First-principles data

When MgZnO$_{2}$ (space group #123) is calculated with SCAN, the cell volume V is 37.98 Å³, the number of formula units Z is 1 and the volume per atom is 9.495 Å³.
We ran hybrid DFT (HSE06) on In$_{4}$GaP$_{5}$ (space group #82) and found that its unit cell volume is 490.2 Å³ and its number of formula units Z is 2.
We ran optPBE-vdW on HfTiSn$_{4}$ (space group #97) and found that its conventional cell volume is 295.5 Å³ and its number of atoms in the cell is 12.
We ran hybrid DFT (HSE06) on Mg$_{8}$Pt$_{4}$Pd$_{2}$ZnIn (space group #10) and found that its unit cell volume (Z = 1) is 263.6 Å³.
When TiNbN (space group P3m1) is calculated with DFT (r2SCAN), the unit cell volume (Z = 1) is 38.85 Å³.
When AgCu$_{2}$Sn (space group #31) is calculated with PET-OMAD-S (machine-learned potential), the unit-cell volume (Z = 2) is 122.3 Å³.
We ran DFT (PBE) on Pt (space group Fm-3m) and found that its cell volume is 62.44 Å³, its number of atoms in the cell is 4 and its volume per atom is 15.61 Å³.
We ran SCAN on zinc blende beryllium telluride and found that its volume of the unit cell is 180.0 Å³ and its number of atoms in the cell is 8.
We ran r2SCAN+rVV10 on NiScAlS$_{4}$ (space group #129) and found that its unit cell volume is 243.9 Å³, its number of atoms in the cell is 14 and its volume per atom is 17.42 Å³.
When Al$_{3}$NPAs (space group #44) is calculated with DFT (r2SCAN), the volume of the conventional unit cell (Z = 2) is 204.8 Å³.
We ran DFT (PBEsol) on L12 Mn$_{3}$Pt and found that its unit cell volume (4 atoms) is 46.36 Å³ and its volume per atom is 11.59 Å³.
We ran optB86b-vdW on Pb$_{2}$IBrF$_{2}$ (space group #129) and found that its unit cell volume (12 atoms) is 292.4 Å³.
We ran revTPSS on rock salt uranium monoxide and found that its unit-cell volume is 111.5 Å³, its number of atoms in the cell is 8 and its volume per atom is 13.94 Å³.
When Mg$_{6}$SbPN$_{2}$ (space group #155) is calculated with DFT (r2SCAN), the cell volume V (hexagonal axes, 30 atoms) is 462.3 Å³.
When BaZn$_{2}$As$_{2}$ (space group #164) is calculated with PET-OMAD-S (machine-learned potential), the conventional cell volume is 117.5 Å³, the number of formula units Z is 1 and the volume per atom is 23.51 Å³.
When BaAu$_{2}$SiSe$_{4}$ (space group #23) is calculated with DFT (PBEsol), the unit cell volume is 421.4 Å³ and the number of formula units Z is 2.
We ran MS2 on Ca$_{3}$Ag$_{3}$SbP$_{2}$ (space group #174) and found that its cell volume (9 atoms) is 192.6 Å³.
When Ti$_{4}$CN (space group #14) is calculated with DFT (r2SCAN), the unit cell volume is 152.3 Å³ and the number of atoms in the cell is 12.
When Cu$_{3}$CdHfO$_{6}$ (space group #160) is calculated with DFT (r2SCAN), the unit-cell volume (hexagonal axes, 33 atoms) is 426.7 Å³.
When NaSr$_{2}$Ni$_{2}$Zn (space group #164) is calculated with r2SCAN+rVV10, the unit-cell volume is 173.9 Å³, the number of atoms in the cell is 6 and the volume per atom is 28.99 Å³.
We ran r2SCAN+rVV10 on LiV2F6 (space group P-31c) and found that its volume of the unit cell (Z = 2) is 192.1 Å³ and its volume per atom is 10.67 Å³.
When Zr$_{2}$N$_{2}$Se (space group #12) is calculated with PET-OMat-S (machine-learned potential), the unit cell volume is 154.9 Å³ and the number of atoms in the cell is 10.
When LaYMg$_{2}$Ag$_{4}$ (space group #166) is calculated with DFT (r2SCAN), the unit cell volume (hexagonal axes, 24 atoms) is 541.9 Å³.
We ran r2SCAN+rVV10 on Rb$_{3}$Y$_{2}$HfS$_{6}$ (space group #12) and found that its unit cell volume (24 atoms) is 611.3 Å³.
We ran PET-MAD-S 1.6 (machine-learned potential) on Sc$_{2}$InN$_{3}$ (space group #71) and found that its unit-cell volume is 141.2 Å³, its number of formula units Z is 2 and its volume per atom is 11.77 Å³.
When CsBiSe$_{2}$ (space group #166) is calculated with DFT (PBEsol), the unit cell volume (hexagonal axes) is 397.4 Å³ and the number of formula units Z is 3.
When Sn8GeSi (space group I-4) is calculated with MACE-MPA-0 (machine-learned potential), the cell volume is 649.9 Å³, the number of atoms in the cell is 20 and the volume per atom is 32.49 Å³.
When MgPb$_{2}$ZnTe$_{4}$ (space group #25) is calculated with PET-OMAD-S (machine-learned potential), the cell volume is 301.2 Å³ and the number of formula units Z is 1.
We ran MACE-MPA-0 (machine-learned potential) on Fe3MnPt3Ni5 (space group Pmmm) and found that its cell volume V (12 atoms) is 153.2 Å³.
We ran MS-PBEl on AlZr3 (space group P-6m2) and found that its unit cell volume (Z = 1) is 88.06 Å³ and its volume per atom is 22.02 Å³.
We ran DFT (PBE) on ScFe$_{6}$Ga$_{6}$ (space group #71) and found that its unit-cell volume (26 atoms) is 361.1 Å³.
We ran PET-OMat-S (machine-learned potential) on Co$_{8}$Pt$_{3}$ (space group #12) and found that its cell volume is 269.8 Å³ and its number of formula units Z is 2.